We ran HSE06 on Bi substituting for Sb in Mg2InSbO6 (R3) (14.3% Bi) and found that its calculated largest energy gap near the Fermi level is 3.752 eV and its calculated E_gap (HOMO-LUMO) is 3.752 eV.
When Cu2TeBr6 (R-3) is calculated with HSE06+D3(BJ), the calculated largest energy gap near the Fermi level is 2.243 eV and the calculated E_gap (HOMO-LUMO) is 2.243 eV.
We ran LDA on a neutral Ga_{i} center in ordered Sc0.5Ga0.125Al0.375N (No. 8) (supercell of 32 atoms) (remark: doubtful) and found that its calculated largest energy gap near the Fermi level is 0.623 eV.
When a neutral V vacancy (8-fold site) in V3O7 (Pmmn) (40-atom cell) is calculated with HSE06+D3(BJ), the calculated largest energy gap near the Fermi level is 2.920 eV, the calculated E_gap (HOMO-LUMO) is 2.920 eV, the net spin magnetic moment per cell is 1 Bohr magnetons and the highest spin moment of any atom is 0.835 Bohr magnetons.
When an I_{Cl} center in RbBr2Cl (No. 2) (substitution level 1/6) is calculated with HISS, the calculated largest energy gap near the Fermi level is 3.579 eV and the calculated E_gap (HOMO-LUMO) is 3.579 eV.
When a neutral Va_{In} center in indium gallium aluminum antimonide In2GaAl3Sb6 (No. 115) (supercell of 24 atoms) is calculated with HLE16, the calculated largest energy gap near the Fermi level is 0.527 eV and the calculated E_gap (HOMO-LUMO) is 0.000 eV.
When a nanosheet of Pb2CaO2Cl2 is calculated with HSE06, the calculated largest energy gap near the Fermi level is 4.148 eV and the calculated E_gap (HOMO-LUMO) is 4.148 eV.
When an In_{Sr} center in double perovskite TaAlSr2O6 (No. 225) (12.5% In substitution) is calculated with HSEsol, the calculated largest energy gap near the Fermi level is 2.204 eV, the calculated E_gap (HOMO-LUMO) is 1.112 eV, the net spin magnetic moment per cell is 1 Bohr magnetons and the highest spin moment of any atom is 0.483 Bohr magnetons.